First-principles data

monoclinic Ag2HgSnTe2Se2 (C2, monoclinic), start: HSE06 by GW (G₀W₀@HSE06) -> calculated electronic band gap 0.6 eV
hexagonal LiVO2 (P6_3/mmc, hexagonal) by PBEsol+DMFT -> calculated electronic band gap 0.9 eV
hexagonal Fe6Ge2P (P-62m, hexagonal), (10-10) facet, 10.9 Å slab by PBEsol+DMFT -> calculated electronic band gap 0.0 eV
orthorhombic GdMnGe (Pnma, orthorhombic) by r2SCAN -> calculated electronic band gap 0.0 eV
trigonal In2GaN2As (P3m1, trigonal), [1-100]–[11-20] shear strain: +1.5% by HSE06 -> calculated electronic band gap 0.0 eV
monoclinic ZnMoO4·H2O (C2/c, monoclinic) by HSE06 -> calculated electronic band gap 4.9 eV
MnP-type VS, biaxially strained by +1% in the (001) plane by vdW-DF2 -> calculated electronic band gap 0.0 eV
rhombohedral Y4Si3S12 (R3c, rhombohedral) by HSE06 -> calculated electronic band gap 3.1 eV; vs observed: band gap 2.5 eV (trigonal)
hexagonal La3NiGa5 (P-62m, hexagonal) by r2SCAN -> calculated electronic band gap 0.0 eV
ZrRu3Si2 (P6/mmm) by HISS -> calculated electronic band gap 0.0 eV
hexagonal Nb6FeSn2 (P-62m, hexagonal) by PBEsol -> calculated electronic band gap 0.0 eV
tetragonal AgAlGeTe4 (I-4, tetragonal) by HSE06 -> calculated electronic band gap 1.3 eV